Calculated properties

GGA-PBEsol gives Ti4Ag9C3 (R-3m) a resistivity of a square wire of width 8 nm at 300 K of 15.7 μΩ-cm.
GGA-PBEsol predicts that V3MoN4 (P-6m2) has a resistivity of a square wire of width 8 nm at 300 K of 13.0 μΩ-cm.